DFT results

La2AgAl4Si3 (P-4m2)
functional: DFT (r2SCAN)
formation energy per atom: -0.36 eV/atom

Ti3TaMoAl (I4/mmm)
functional: DFT (r2SCAN)
formation energy per atom: -0.15 eV/atom

Ta2MoIr (#225)
functional: DFT (r2SCAN)
formation energy per atom: -0.44 eV/atom

Pb2Sn2Se3Te (P4mm)
functional: DFT (PBEsol)
formation energy per atom: -0.42 eV/atom

Pb2SiGe3 (#8)
functional: PET-MAD-S 1.6 (machine-learned potential)
formation energy per atom: 0.19 eV/atom

C3H5NS2 (#2)
functional: r2SCAN+rVV10
formation energy per atom: -0.08 eV/atom

CsRb3Sc4S8 (#160)
functional: r2SCAN+rVV10
formation energy per atom: -2.07 eV/atom

Cd2InSbS2 (#44)
functional: hybrid DFT (HSE06)
formation energy per atom: -0.53 eV/atom

Ti2WRh3 (#123)
functional: DFT-LDA
remark: doubtful: it includes the strain energy of another functional's geometry
formation energy per atom: -0.52 eV/atom

C18H12N2Se2 (#2)
functional: OFR2
remark: doubtful: it includes the strain energy of another functional's geometry
formation energy per atom: 0.04 eV/atom

Mg3Al2Se6 (R3)
functional: DFT (r2SCAN)
formation energy per atom: -1.24 eV/atom

CoIr3Pt4Si4 (#121)
functional: DFT-LDA
remark: doubtful: it includes the strain energy of another functional's geometry
formation energy per atom: -0.51 eV/atom